{"compound": "Pt(111) on Sr-ended SrHfO3(010) (orthorhombic perovskite structure)", "method": "r²SCAN+rVV10", "interfacial distance [angstrom]": 2.47}
{"compound": "Ti(0001) on CaF2(110) (fluorite structure)", "method": "r²SCAN+rVV10", "interfacial distance [angstrom]": 2.21}
{"compound": "Os(0001)/Ca-terminated CaTiO3(010) (orthorhombic perovskite type) interface", "method": "r²SCAN+rVV10", "interfacial distance [angstrom]": 2.50}
{"compound": "Ag(001)/TiO2(101) (rutile structure) interface", "method": "r²SCAN+rVV10", "interfacial distance [angstrom]": 2.14}
{"compound": "Ni(111) on Li2CO3(001) (zabuyelite structure)", "method": "r²SCAN+rVV10", "interfacial distance [angstrom]": 2.48}
{"compound": "Rh(001)/Ta2O5(111) (B-type pentoxide type) interface", "method": "r²SCAN+rVV10", "interfacial distance [angstrom]": 1.54}
{"compound": "Ir(001)/LiTaO3(11−20) (lithium niobate type) interface", "method": "r²SCAN+rVV10", "interfacial distance [angstrom]": 1.53}
{"compound": "Ir(001) on BN(0001) (layered boron nitride structure)", "method": "r²SCAN+rVV10", "interfacial distance [angstrom]": 3.37}
{"compound": "Zn(0001)/Ga2O3(010) (β-gallia structure) interface", "method": "r²SCAN+rVV10", "interfacial distance [angstrom]": 2.02}
{"compound": "AgMg(110)/ThO2(111) (fluorite type) interface", "method": "r²SCAN+rVV10", "interfacial distance [angstrom]": 2.32}
{"compound": "Ce(001)/K-terminated KMgF3(001) (cubic perovskite type) interface", "method": "r²SCAN+rVV10", "interfacial distance [angstrom]": 3.00}
{"compound": "Tl(0001)/Y2SiO5(001) (X2 oxyorthosilicate type) interface", "method": "r²SCAN+rVV10", "interfacial distance [angstrom]": 2.54}
{"compound": "Rh(001) on TiO2(101) (anatase structure)", "method": "r²SCAN+rVV10", "interfacial distance [angstrom]": 1.71}
{"compound": "Mo(110)/SnO2(100) (rutile type) interface", "method": "r²SCAN+rVV10", "remark": "the interface didn't stay intact", "interfacial distance [angstrom]": 1.26}
{"compound": "Hf(0001)/TiSi(210) (FeB type) interface", "method": "r²SCAN+rVV10", "interfacial distance [angstrom]": 2.05}
{"compound": "Mo(110) on Sr-ended SrZrO3(101) (orthorhombic perovskite structure)", "method": "r²SCAN+rVV10", "interfacial distance [angstrom]": 2.42}